Calculated properties

formula  symmetry  method  result  experimental value
Mn₄LuP₂  P4₂/mnm  r²SCAN  mass per unit volume 7.74 g/cm3; E_coh 4.15 eV per atom; electronic DOS g(EF) 0.55 per eV per atom  -
Rh2FeSn  I4/mmm  GGA-PBE  mass per unit volume 10.36 g/cm3; energy relative to the most stable decomposition products -25 meV/atom; E_coh 5.17 eV per atom; electronic DOS g(EF) 0.58 per eV per atom  -
CsCl-type AlIr  -  r²SCAN  mass per unit volume 13.58 g/cm3; E_coh 6.40 eV per atom; electronic DOS g(EF) 0.184 per eV per atom  density = 13.709 g/cm³ (X-ray)
RuIrCuPt  P4mm  GGA-PBEsol  mass per unit volume 16.97 g/cm3; mean distance to the closest neighbouring atom 2.626 angstrom; cell parameter a 2.706 angstrom; lattice constant c 7.376 angstrom; mean bond length between the Pt site and its 8 nearest neighbours 2.678 angstrom  -
K2FeIO6  R-3m  r²SCAN  mass per unit volume 4.45 g/cm3; E_coh 3.69 eV per atom  -
UN2  Pnma  r²SCAN  mass per unit volume 12.52 g/cm3; energy relative to the most stable decomposition products 237 meV/atom; E_coh 6.34 eV per atom  UN2 (cubic, Fm-3m): density = 11.73 g/cm³ (theoretical density)
Zr3B4C  P63/mmc  r²SCAN  mass per unit volume 6.21 g/cm3; energy relative to the most stable decomposition products 30 meV/atom; E_coh 7.20 eV per atom; electronic DOS g(EF) 0.11 per eV per atom  -
RuYP  P4/nmm  GGA-PBEsol  mass per unit volume 6.97 g/cm3; electronic DOS g(EF) 0.58 per eV per atom  -
GaPtSi  F-43m  r²SCAN  mass per unit volume 9.74 g/cm3; energy relative to the most stable decomposition products 26 meV/atom; E_coh 4.94 eV per atom; electronic DOS g(EF) 0.34 per eV per atom  -
WPdCa₂O₆  P2₁/c  r²SCAN  mass per unit volume 6.35 g/cm3; energy relative to the most stable decomposition products 121 meV/atom; E_coh 5.74 eV per atom  -
CrLaLi₃N₃  R-3  r2SCAN+rVV10  mass per unit volume 4.75 g/cm3; energy relative to the most stable decomposition products 32 meV/atom; E_coh 4.33 eV per atom  -
OsMn  P6₃/mmc  GGA-PBE  mass per unit volume 15.46 g/cm3; E_coh 6.11 eV per atom; electronic DOS g(EF) 0.95 per eV per atom  -
SbTeCl  P3m1  r²SCAN  mass per unit volume 4.83 g/cm3; energy relative to the most stable decomposition products 1 meV/atom; E_coh 2.57 eV per atom  -
NiMnAl2O6  R3  r2SCAN+U  mass per unit volume 4.87 g/cm3  -
Ni₃MnN  Pmmm  r2SCAN+rVV10  mass per unit volume 7.83 g/cm3; energy relative to the most stable decomposition products 190 meV/atom; E_coh 4.67 eV per atom; electronic DOS g(EF) 0.35 per eV per atom  -
MnNi3Be4  P4/mmm  r2SCAN+rVV10  mass per unit volume 6.13 g/cm3; energy relative to the most stable decomposition products 38 meV/atom; E_coh 4.57 eV per atom; electronic DOS g(EF) 0.31 per eV per atom  -